Simulation summary

We ran r²SCAN + SOC on n-type carriers in BiS2 (C2/m, #12) (remark: The undoped crystal's own electrons and holes change the coefficient by 10 μV/K or more up to 10¹⁸ per cm³ at 900 K, and the second set's often at heavier doping and lower temperature too. Those values hang on the gap, and on giving electrons and holes the same relaxation time. r2SCAN usually makes a gap too narrow. HSE06 gives these bands a gap of 1.47 eV) and found that its Seebeck coefficient at 600 K and a carrier concentration of 1e+18 cm⁻³ is -603 μV/K, its Seebeck coefficient at 600 K and a carrier concentration of 1e+19 cm⁻³ is -405 μV/K, its Seebeck coefficient at 600 K and a carrier concentration of 1e+20 cm⁻³ is -213 μV/K and its Seebeck coefficient at 600 K and a carrier concentration of 1e+21 cm⁻³ is -58 μV/K. When electrons in Cs2AgTaS4 (Fddd) is calculated with HSE06 + SOC, the Seebeck coefficient at 600 K and a carrier concentration of 1e+18 cm⁻³ is -702 μV/K, the Seebeck coefficient at 600 K and a carrier concentration of 1e+19 cm⁻³ is -504 μV/K, the Seebeck coefficient at 600 K and a carrier concentration of 1e+20 cm⁻³ is -308 μV/K and the Seebeck coefficient at 600 K and a carrier concentration of 1e+21 cm⁻³ is -122 μV/K. When n-type carriers in ScH3 (Fm-3m, #225) is calculated with r²SCAN + SOC (remark: The undoped crystal's own electrons and holes change the coefficient by 10 μV/K or more up to 10²¹ per cm³ at 300 K, up to 10²¹ at 600 K and up to 10²¹ at 900 K, and the second set's often at heavier doping and lower temperature too. Those values hang on the overlap, and on giving electrons and holes the same relaxation time. r2SCAN can close a real gap. HSE06 gives these bands no gap), the Seebeck coefficient at 600 K and a carrier concentration of 1e+18 cm⁻³ is -9 μV/K, the Seebeck coefficient at 600 K and a carrier concentration of 1e+19 cm⁻³ is -9 μV/K, the Seebeck coefficient at 600 K and a carrier concentration of 1e+20 cm⁻³ is -10 μV/K and the Seebeck coefficient at 600 K and a carrier concentration of 1e+21 cm⁻³ is -18 μV/K. We ran r²SCAN + SOC on n-type carriers in CaRhF5 (C2/c, #15) (remark: The undoped crystal's own electrons and holes change the coefficient by 10 μV/K or more up to 10¹⁸ per cm³ at 900 K, and the second set's often at heavier doping and lower temperature too. Those values hang on the gap, and on giving electrons and holes the same relaxation time. r2SCAN usually makes a gap too narrow. HSE06 gives these bands a gap of 3.11 eV) and found that its Seebeck coefficient at 600 K and a carrier concentration of 1e+18 cm⁻³ is -771 μV/K, its Seebeck coefficient at 600 K and a carrier concentration of 1e+19 cm⁻³ is -572 μV/K, its Seebeck coefficient at 600 K and a carrier concentration of 1e+20 cm⁻³ is -374 μV/K and its Seebeck coefficient at 600 K and a carrier concentration of 1e+21 cm⁻³ is -172 μV/K. We ran r²SCAN + SOC on n-type carriers in Aurivillius-phase CaBi2Ta2O9 (Cmc21, #36) and found that its Seebeck coefficient at 600 K and a carrier concentration of 1e+18 cm⁻³ is -626 μV/K, its Seebeck coefficient at 600 K and a carrier concentration of 1e+19 cm⁻³ is -428 μV/K, its Seebeck coefficient at 600 K and a carrier concentration of 1e+20 cm⁻³ is -237 μV/K and its Seebeck coefficient at 600 K and a carrier concentration of 1e+21 cm⁻³ is -99 μV/K. When electrons in hexagonal Rb3Sb (P63/mmc) is calculated with HSE06 + SOC, the Seebeck coefficient at 600 K and a carrier concentration of 1e+18 cm⁻³ is -343 μV/K, the Seebeck coefficient at 600 K and a carrier concentration of 1e+19 cm⁻³ is -171 μV/K and the Seebeck coefficient at 600 K and a carrier concentration of 1e+20 cm⁻³ is -58 μV/K. When n-type carriers in CsCu3O2 (P-3m1, #164) is calculated with HSE06 + SOC, the Seebeck coefficient at 600 K and a carrier concentration of 1e+18 cm⁻³ is -654 μV/K, the Seebeck coefficient at 600 K and a carrier concentration of 1e+19 cm⁻³ is -456 μV/K, the Seebeck coefficient at 600 K and a carrier concentration of 1e+20 cm⁻³ is -266 μV/K and the Seebeck coefficient at 600 K and a carrier concentration of 1e+21 cm⁻³ is -111 μV/K. When electrons in In2SeS (P3m1) is calculated with HSE06 + SOC, the Seebeck coefficient at 600 K and a carrier concentration of 1e+18 cm⁻³ is -398 μV/K, the Seebeck coefficient at 600 K and a carrier concentration of 1e+19 cm⁻³ is -214 μV/K and the Seebeck coefficient at 600 K and a carrier concentration of 1e+20 cm⁻³ is -120 μV/K. When n-type carriers in SmIrSi3 (I4mm, #107) is calculated with HSE06 hybrid DFT, the Seebeck coefficient at 600 K and a carrier concentration of 1e+18 cm⁻³ is 6 μV/K, the Seebeck coefficient at 600 K and a carrier concentration of 1e+19 cm⁻³ is 6 μV/K, the Seebeck coefficient at 600 K and a carrier concentration of 1e+20 cm⁻³ is 6 μV/K and the Seebeck coefficient at 600 K and a carrier concentration of 1e+21 cm⁻³ is 5 μV/K. When n-type carriers in BaZnAs2O7 (P21/c, #14) is calculated with r²SCAN + SOC, the Seebeck coefficient at 600 K and a carrier concentration of 1e+18 cm⁻³ is -481 μV/K, the Seebeck coefficient at 600 K and a carrier concentration of 1e+19 cm⁻³ is -286 μV/K and the Seebeck coefficient at 600 K and a carrier concentration of 1e+20 cm⁻³ is -116 μV/K. When p-type transport in RbLuSe2 (R-3m, #166) is calculated with r²SCAN + SOC, the Seebeck coefficient at 600 K and a carrier concentration of 1e+18 cm⁻³ is 549 μV/K, the Seebeck coefficient at 600 K and a carrier concentration of 1e+19 cm⁻³ is 353 μV/K, the Seebeck coefficient at 600 K and a carrier concentration of 1e+20 cm⁻³ is 175 μV/K and the Seebeck coefficient at 600 K and a carrier concentration of 1e+21 cm⁻³ is 65 μV/K. When p-type transport in CaPtTeO6 (P312, #149) is calculated with r²SCAN + SOC (remark: The holes are so heavy that they may hop rather than move in bands, which the calculation assumes), the Seebeck coefficient at 600 K and a carrier concentration of 1e+18 cm⁻³ is 847 μV/K, the Seebeck coefficient at 600 K and a carrier concentration of 1e+19 cm⁻³ is 649 μV/K, the Seebeck coefficient at 600 K and a carrier concentration of 1e+20 cm⁻³ is 450 μV/K and the Seebeck coefficient at 600 K and a carrier concentration of 1e+21 cm⁻³ is 250 μV/K. We ran HSE06 + SOC on n-type carriers in Al(OH)2Cl·2H2O (C2/c, #15) and found that its Seebeck coefficient at 600 K and a carrier concentration of 1e+18 cm⁻³ is -490 μV/K, its Seebeck coefficient at 600 K and a carrier concentration of 1e+19 cm⁻³ is -295 μV/K and its Seebeck coefficient at 600 K and a carrier concentration of 1e+20 cm⁻³ is -122 μV/K. When electrons in LuN (Fm-3m) is calculated with r²SCAN + SOC (remark: The undoped crystal's own electrons and holes change the coefficient by 10 μV/K or more up to 10¹⁸ per cm³ at 300 K, up to 10¹⁹ at 600 K and up to 10²⁰ at 900 K, and the second set's often at heavier doping and lower temperature too. Those values hang on the gap, and on giving electrons and holes the same relaxation time. r2SCAN usually makes a gap too narrow), the Seebeck coefficient at 600 K and a carrier concentration of 1e+18 cm⁻³ is -121 μV/K, the Seebeck coefficient at 600 K and a carrier concentration of 1e+19 cm⁻³ is -184 μV/K and the Seebeck coefficient at 600 K and a carrier concentration of 1e+20 cm⁻³ is -128 μV/K. We ran r²SCAN + SOC on n-type carriers in Ba2HfSnO6 (Fm-3m, #225) and found that its Seebeck coefficient at 600 K and a carrier concentration of 1e+18 cm⁻³ is -551 μV/K, its Seebeck coefficient at 600 K and a carrier concentration of 1e+19 cm⁻³ is -359 μV/K, its Seebeck coefficient at 600 K and a carrier concentration of 1e+20 cm⁻³ is -196 μV/K and its Seebeck coefficient at 600 K and a carrier concentration of 1e+21 cm⁻³ is -71 μV/K. When p-type transport in InMo3Se3 (P63/m, #176) is calculated with HSE06 + SOC, the Seebeck coefficient at 600 K and a carrier concentration of 1e+18 cm⁻³ is 2 μV/K, the Seebeck coefficient at 600 K and a carrier concentration of 1e+19 cm⁻³ is 3 μV/K and the Seebeck coefficient at 600 K and a carrier concentration of 1e+20 cm⁻³ is 2 μV/K. We ran r²SCAN + SOC on n-type carriers in HoH3 (P-3c1, #165) (remark: The undoped crystal's own electrons and holes change the coefficient by 10 μV/K or more up to 10¹⁹ per cm³ at 300 K, up to 10²⁰ at 600 K and up to 10²⁰ at 900 K, and the second set's often at heavier doping and lower temperature too. Those values, of which some even have their sign reversed, hang on the gap, and on giving electrons and holes the same relaxation time. r2SCAN usually makes a gap too narrow. In the DFT code and without spin-orbit coupling, HSE06 gives these bands a gap of 0.18 eV) and found that its Seebeck coefficient at 600 K and a carrier concentration of 1e+18 cm⁻³ is 9 μV/K, its Seebeck coefficient at 600 K and a carrier concentration of 1e+19 cm⁻³ is -15 μV/K and its Seebeck coefficient at 600 K and a carrier concentration of 1e+20 cm⁻³ is -95 μV/K. When p-type transport in SrMg2O3 (Immm, #71) is calculated with r²SCAN + SOC, the Seebeck coefficient at 600 K and a carrier concentration of 1e+18 cm⁻³ is 638 μV/K, the Seebeck coefficient at 600 K and a carrier concentration of 1e+19 cm⁻³ is 441 μV/K, the Seebeck coefficient at 600 K and a carrier concentration of 1e+20 cm⁻³ is 254 μV/K and the Seebeck coefficient at 600 K and a carrier concentration of 1e+21 cm⁻³ is 136 μV/K. We ran r²SCAN + SOC on holes in Bi2In2Se5 (P-3m1) (remark: The undoped crystal's own electrons and holes change the coefficient by 10 μV/K or more up to 10²⁰ per cm³ at 300 K, up to 10²¹ at 600 K and up to 10²¹ at 900 K, and the second set's often at heavier doping and lower temperature too. Those values, of which some even have their sign reversed, hang on the overlap, and on giving electrons and holes the same relaxation time. r2SCAN can close a real gap. HSE06 gives these bands no gap) and found that its Seebeck coefficient at 600 K and a carrier concentration of 1e+19 cm⁻³ is 4 μV/K, its Seebeck coefficient at 600 K and a carrier concentration of 1e+20 cm⁻³ is 8 μV/K and its Seebeck coefficient at 600 K and a carrier concentration of 1e+21 cm⁻³ is 27 μV/K. We ran r²SCAN + SOC on p-type transport in BaAl2Si3O4N4 (Cmc21, #36) and found that its Seebeck coefficient at 600 K and a carrier concentration of 1e+18 cm⁻³ is 747 μV/K, its Seebeck coefficient at 600 K and a carrier concentration of 1e+19 cm⁻³ is 549 μV/K, its Seebeck coefficient at 600 K and a carrier concentration of 1e+20 cm⁻³ is 351 μV/K and its Seebeck coefficient at 600 K and a carrier concentration of 1e+21 cm⁻³ is 158 μV/K. We ran HSE06 + SOC on n-type carriers in CuScSb2S5 (Cmc21, #36) and found that its Seebeck coefficient at 600 K and a carrier concentration of 1e+18 cm⁻³ is -482 μV/K, its Seebeck coefficient at 600 K and a carrier concentration of 1e+19 cm⁻³ is -288 μV/K, its Seebeck coefficient at 600 K and a carrier concentration of 1e+20 cm⁻³ is -130 μV/K and its Seebeck coefficient at 600 K and a carrier concentration of 1e+21 cm⁻³ is -61 μV/K. When p-type transport in BiGa2BO6 (C2/c, #15) is calculated with HSE06 + SOC, the Seebeck coefficient at 600 K and a carrier concentration of 1e+18 cm⁻³ is 713 μV/K, the Seebeck coefficient at 600 K and a carrier concentration of 1e+19 cm⁻³ is 515 μV/K, the Seebeck coefficient at 600 K and a carrier concentration of 1e+20 cm⁻³ is 318 μV/K and the Seebeck coefficient at 600 K and a carrier concentration of 1e+21 cm⁻³ is 130 μV/K. We ran HSE06 + SOC on n-type carriers in PbReO4Cl (Pmn21, #31) and found that its Seebeck coefficient at 600 K and a carrier concentration of 1e+18 cm⁻³ is -745 μV/K, its Seebeck coefficient at 600 K and a carrier concentration of 1e+19 cm⁻³ is -546 μV/K, its Seebeck coefficient at 600 K and a carrier concentration of 1e+20 cm⁻³ is -348 μV/K and its Seebeck coefficient at 600 K and a carrier concentration of 1e+21 cm⁻³ is -152 μV/K. We ran r²SCAN + SOC on electrons in Hf7TiO16 (P-1) (remark: The electrons are so heavy that they may hop rather than move in bands, which the calculation assumes) and found that its Seebeck coefficient at 600 K and a carrier concentration of 1e+18 cm⁻³ is -771 μV/K, its Seebeck coefficient at 600 K and a carrier concentration of 1e+19 cm⁻³ is -572 μV/K, its Seebeck coefficient at 600 K and a carrier concentration of 1e+20 cm⁻³ is -373 μV/K and its Seebeck coefficient at 600 K and a carrier concentration of 1e+21 cm⁻³ is -170 μV/K. We ran r²SCAN + SOC on n-type carriers in ordered Ba0.75Ca0.25O (Amm2, #38) and found that its Seebeck coefficient at 600 K and a carrier concentration of 1e+18 cm⁻³ is -581 μV/K, its Seebeck coefficient at 600 K and a carrier concentration of 1e+19 cm⁻³ is -385 μV/K, its Seebeck coefficient at 600 K and a carrier concentration of 1e+20 cm⁻³ is -205 μV/K and its Seebeck coefficient at 600 K and a carrier concentration of 1e+21 cm⁻³ is -91 μV/K. We ran r²SCAN + SOC on p-type transport in double perovskite LiBa2ReO6 (Fm-3m, #225) and found that its Seebeck coefficient at 600 K and a carrier concentration of 1e+18 cm⁻³ is 843 μV/K, its Seebeck coefficient at 600 K and a carrier concentration of 1e+19 cm⁻³ is 645 μV/K, its Seebeck coefficient at 600 K and a carrier concentration of 1e+20 cm⁻³ is 446 μV/K and its Seebeck coefficient at 600 K and a carrier concentration of 1e+21 cm⁻³ is 248 μV/K. We ran HSE06 + SOC on p-type transport in C2H6Ag2N12 (C2/c, #15) and found that its Seebeck coefficient at 600 K and a carrier concentration of 1e+18 cm⁻³ is 638 μV/K, its Seebeck coefficient at 600 K and a carrier concentration of 1e+19 cm⁻³ is 440 μV/K, its Seebeck coefficient at 600 K and a carrier concentration of 1e+20 cm⁻³ is 245 μV/K and its Seebeck coefficient at 600 K and a carrier concentration of 1e+21 cm⁻³ is 89 μV/K. When holes in SrBiF7 (P21/m) is calculated with HSE06 + SOC (remark: The holes are so heavy that they may hop rather than move in bands, which the calculation assumes), the Seebeck coefficient at 600 K and a carrier concentration of 1e+18 cm⁻³ is 823 μV/K, the Seebeck coefficient at 600 K and a carrier concentration of 1e+19 cm⁻³ is 625 μV/K, the Seebeck coefficient at 600 K and a carrier concentration of 1e+20 cm⁻³ is 427 μV/K and the Seebeck coefficient at 600 K and a carrier concentration of 1e+21 cm⁻³ is 236 μV/K. We ran HSE06 + SOC on electrons in LuSF (R-3m) and found that its Seebeck coefficient at 600 K and a carrier concentration of 1e+18 cm⁻³ is -621 μV/K, its Seebeck coefficient at 600 K and a carrier concentration of 1e+19 cm⁻³ is -423 μV/K, its Seebeck coefficient at 600 K and a carrier concentration of 1e+20 cm⁻³ is -231 μV/K and its Seebeck coefficient at 600 K and a carrier concentration of 1e+21 cm⁻³ is -81 μV/K. When p-type transport in Cu2GeTe3 (Imm2, #44) is calculated with r²SCAN + SOC (remark: The undoped crystal's own electrons and holes change the coefficient by 10 μV/K or more up to 10²¹ per cm³ at 300 K, up to 10²¹ at 600 K and up to 10²¹ at 900 K, and the second set's often at heavier doping and lower temperature too. Those values, of which some even have their sign reversed, hang on the overlap, and on giving electrons and holes the same relaxation time. r2SCAN can close a real gap), the Seebeck coefficient at 600 K and a carrier concentration of 1e+18 cm⁻³ is -1 μV/K, the Seebeck coefficient at 600 K and a carrier concentration of 1e+19 cm⁻³ is -1 μV/K, the Seebeck coefficient at 600 K and a carrier concentration of 1e+20 cm⁻³ is 4 μV/K and the Seebeck coefficient at 600 K and a carrier concentration of 1e+21 cm⁻³ is 37 μV/K. When holes in Cd3Se2S (Cc) is calculated with HSE06 + SOC, the Seebeck coefficient at 600 K and a carrier concentration of 1e+18 cm⁻³ is 621 μV/K, the Seebeck coefficient at 600 K and a carrier concentration of 1e+19 cm⁻³ is 424 μV/K, the Seebeck coefficient at 600 K and a carrier concentration of 1e+20 cm⁻³ is 236 μV/K and the Seebeck coefficient at 600 K and a carrier concentration of 1e+21 cm⁻³ is 93 μV/K. We ran r²SCAN + SOC on p-type transport in PdPt3Se8 (R-3m, #166) (remark: The undoped crystal's own electrons and holes change the coefficient by 10 μV/K or more up to 10²⁰ per cm³ at 300 K, up to 10²⁰ at 600 K and up to 10²¹ at 900 K, and the second set's often at heavier doping and lower temperature too. Those values, of which some even have their sign reversed, hang on the overlap, and on giving electrons and holes the same relaxation time. r2SCAN can close a real gap. HSE06 gives these bands a gap of 0.06 eV) and found that its Seebeck coefficient at 600 K and a carrier concentration of 1e+18 cm⁻³ is -32 μV/K, its Seebeck coefficient at 600 K and a carrier concentration of 1e+19 cm⁻³ is -29 μV/K, its Seebeck coefficient at 600 K and a carrier concentration of 1e+20 cm⁻³ is 5 μV/K and its Seebeck coefficient at 600 K and a carrier concentration of 1e+21 cm⁻³ is 81 μV/K.